Simulation summary

trigonal C2KPtRb (P-3m1) by r2SCAN+rVV10 -> calculated density 4.66 g/cm^3, E_hull (compound itself excluded from the hull) 7 meV atom⁻¹, atomization energy per atom 4.79 eV per atom
orthorhombic HgTe (mercury telluride) (Pnma) by r2SCAN+rVV10 -> calculated density 8.42 g/cm^3, E_hull (compound itself excluded from the hull) 71 meV atom⁻¹, atomization energy per atom 1.71 eV per atom [lab value: HgTe (F-43m): density 8.17 g/cm³, cohesive energy 295 kJ/mol (heats of formation)]
cubic YbVO4 (ytterbium orthovanadate) (F-43m) by r²SCAN -> calculated density 2.86 g/cm^3, E_hull (compound itself excluded from the hull) 245 meV atom⁻¹, atomization energy per atom 5.83 eV per atom
orthorhombic B2NiZr (Pnma) by r²SCAN -> calculated density 6.83 g/cm^3, E_hull (compound itself excluded from the hull) 74 meV atom⁻¹, atomization energy per atom 6.44 eV per atom, density of states at the Fermi level 0.46 per eV per atom
TiBr2 (P-3m1) by r2SCAN+rVV10 -> calculated density 4.43 g/cm^3, E_hull (compound itself excluded from the hull) -37 meV atom⁻¹, atomization energy per atom 3.99 eV per atom [lab value: density 4.66 g/cm³ (CdI2 type, X-ray diffraction)]
trigonal As2Be2Zn (P-3m1) by r²SCAN -> calculated density 5.08 g/cm^3, E_hull (compound itself excluded from the hull) 79 meV atom⁻¹, density of states at the Fermi level 0.11 per eV per atom
TaRuSi (Ima2) by GGA-PBE -> calculated density 11.62 g/cm^3, E_hull (compound itself excluded from the hull) 23 meV atom⁻¹, atomization energy per atom 7.12 eV per atom, density of states at the Fermi level 0.64 per eV per atom
Ra2MgF6 (Fm-3m) by r²SCAN -> calculated density 6.86 g/cm^3, E_hull (compound itself excluded from the hull) 38 meV atom⁻¹, atomization energy per atom 5.07 eV per atom
cryolite-type sodium hexafluorovanadate(III) by r2SCAN+U -> calculated density 3.15 g/cm^3, E_hull (compound itself excluded from the hull) -17 meV atom⁻¹ [lab value: density 3.09 g/cm³ (cryolite, powder)]
hexagonal Ca2Si (dicalcium silicide) (P63/mmc) by r²SCAN -> calculated density 2.31 g/cm^3, E_hull (compound itself excluded from the hull) 54 meV atom⁻¹, atomization energy per atom 3.44 eV per atom, density of states at the Fermi level 0.06 per eV per atom [lab value: Ca2Si (PbCl2 type, Pnma): density 2.17 g/cm³]
tetragonal CaIrSi3 (I4mm) by r²SCAN -> calculated density 6.08 g/cm^3, E_hull (compound itself excluded from the hull) -13 meV atom⁻¹, atomization energy per atom 5.31 eV per atom, density of states at the Fermi level 0.37 per eV per atom
tetragonal BiMgRb (P4/nmm) by GGA-PBE -> calculated density 4.77 g/cm^3, atomization energy per atom 2.08 eV per atom
hexagonal CuGeLa (P63/mmc) by r²SCAN -> calculated density 6.91 g/cm^3, E_hull (compound itself excluded from the hull) -58 meV atom⁻¹, atomization energy per atom 4.65 eV per atom, density of states at the Fermi level 0.19 per eV per atom
cubic CsF3In (Fm-3m) by r²SCAN -> calculated density 4.88 g/cm^3, atomization energy per atom 3.87 eV per atom
SrAlF5 (C2/c) by r²SCAN -> calculated density 3.42 g/cm^3, atomization energy per atom 5.41 eV per atom
orthorhombic BaOS2Si (P212121) by GGA-PBE -> calculated density 3.30 g/cm^3, E_hull (compound itself excluded from the hull) 9 meV atom⁻¹, atomization energy per atom 5.12 eV per atom